Computed values

compound & space group & theory & remark & top optical phonon [cm-1] \\
\hline
ordered Zr$_{0.75}$Ti$_{0.25}$O$_{2}$ & Fmm2 & r2SCAN & without LO-TO splitting & 749 \\